Simulation summary

MoSeS (No. 164) / HSE06+D3 / formation energy -0.86 eV per atom
B3 BeTe / r²SCAN+rVV10 / density 5.06 g/cm³ / energy above competing phases -461 meV/atom / cohesive energy 3.66 eV/atom [lab value: density 5.09 g/cm³ (zincblende, calculated (X-ray) density), cohesive energy 661 kJ/mol (heats of formation)]
NaBS2O8 (P222) / DFT (r2SCAN) / volume 11.9 Å³ per atom
wurtzite BeO, ε_biax = -1% in the (0001) plane / Tersoff (force field) / energy relative to the unstrained cell 2.579 meV/atom / mean in-plane stress, positive in tension -5.668 GPa
Rb3VO(CO3)(O2)2 (No. 8) / DFT (r2SCAN) / density 3.45 g/cm³ / energy above competing phases 51 meV/atom / cohesive energy 4.67 eV/atom
RbTaO2Cl2 (No. 123), gap: HSE06, wavelength: 589, thickness: 500 / r²SCAN+rVV10 / calculated Kane energy of the transition across the least direct gap 0.00 eV
zinc-blende BP (No. 216), ε_biax = -4.5% in the (111) plane / WC / mean electron effective mass 0.35 electron masses [lab value: unstrained BP (zincblende, F-43m): electron mass 0.67 m_e (300 K)]
WSiAs (No. 129) / PET-OMAD-S (machine-learned potential) / elastic constant C44 102.0 GPa / Poisson's ratio (Hill average) 0.315 / longitudinal speed of sound in a polycrystal 5.149 km/s / transverse speed of sound in a polycrystal 2.677 km/s / elastic Debye temperature 360.6 K
Y6PtI10 (No. 2), spin polarization neglected / r²SCAN+rVV10 / density 5.28 g/cm³ / cohesive energy 4.24 eV/atom
alpha-Ta, +1.5% equibiaxial strain in (001), other strain components zero / DFT-PBEsol / mean distance to the nearest neighbour 2.870 Å / shortest distance from Ta to its first shell of neighbours 2.870 Å / longest distance from Ta to its first shell of neighbours 2.870 Å
C8H8S3 (P1) / r²SCAN+D4 / formation energy 0.02 eV per atom
SrCu (No. 166) / r²SCAN+rVV10 / barrier to sliding 1.38 meV/Å² / barrier to sliding, at the harder gap if there are two 1.38 meV/Å²
defect chalcopyrite HgAl2Se4 / HSE06@PBE / calculated smallest direct gap 2.399 eV
SrAuSb (No. 194) / PET-OMAD-S (machine-learned potential) (remark: without LO-TO splitting) / highest zone-center phonon frequency 156 cm⁻¹
YGaC (No. 63) / DFT (r2SCAN) / volume 16.0 Å³ per atom
CdBi2O6 (P-31m) / PET-OMat-S (machine-learned potential) / lowest optical phonon at the zone centre (negative if imaginary) 65.89 cm⁻¹